{"compound": "TaOBr3", "space_group": "No. 39", "method": "r2SCAN+D3(BJ)", "conventional cell volume [Å³]": 652.3, "number of atoms in the cell": 20}
{"compound": "BaSrPt", "space_group": "No. 107", "method": "r2SCAN meta-GGA", "conventional cell volume [Å³]": 218.7, "number of atoms in the cell": 6}
{"compound": "zinc-blende SrO", "space_group": "No. 216", "method": "r2SCAN+D4", "unit-cell volume (Z = 4) [Å³]": 173.0, "volume per atom [Å³]": 21.62}
{"compound": "Mg3Y3AgSi2", "space_group": "No. 189", "method": "DFT (PBEsol)", "cell volume V (9 atoms) [Å³]": 191.5}
{"compound": "AlB2P2As", "space_group": "Imm2", "method": "HSE06 hybrid DFT", "volume of the conventional unit cell [Å³]": 178.6, "number of formula units Z": 2}
{"compound": "RhSbS", "space_group": "No. 29", "method": "r2SCAN+rVV10", "volume of the conventional unit cell [Å³]": 221.5, "number of atoms in the cell": 12}
{"compound": "SOI2", "space_group": "No. 11", "method": "r2SCAN+D3(BJ)", "unit-cell volume (8 atoms) [Å³]": 247.0, "volume per atom [Å³]": 30.88}
{"compound": "Ti4O", "space_group": "Pm-3m", "method": "r2SCAN meta-GGA", "cell volume V [Å³]": 71.33, "number of atoms in the cell": 5}
{"compound": "Nb4AuZnC2", "space_group": "No. 187", "method": "r2SCAN meta-GGA", "volume of the unit cell (8 atoms) [Å³]": 118.0}
{"compound": "K2BaBeI4Br2", "space_group": "No. 36", "method": "r2SCAN meta-GGA", "cell volume V (Z = 4) [Å³]": 1645}
{"compound": "C4Te6", "space_group": "No. 14", "method": "r2SCAN+D3(BJ)", "unit cell volume (20 atoms) [Å³]": 538.4, "volume per atom [Å³]": 26.92}
{"compound": "BaIrIn3", "space_group": "No. 62", "method": "r2SCAN meta-GGA", "volume of the unit cell (20 atoms) [Å³]": 518.8, "volume per atom [Å³]": 25.94}
{"compound": "NaLiMgS2", "space_group": "No. 156", "method": "r2SCAN meta-GGA", "unit-cell volume (5 atoms) [Å³]": 96.64}
{"compound": "Tl2BaIn2I6", "space_group": "No. 139", "method": "r2SCAN+rVV10", "conventional cell volume (22 atoms) [Å³]": 872.5}
{"compound": "Y3Ga5O12", "space_group": "No. 230", "method": "r2SCAN0", "unit cell volume [Å³]": 1819, "number of formula units Z": 8}
{"compound": "Li3SbSe3", "space_group": "No. 33", "method": "r2SCAN+rVV10", "cell volume (28 atoms) [Å³]": 619.1, "volume per atom [Å³]": 22.11}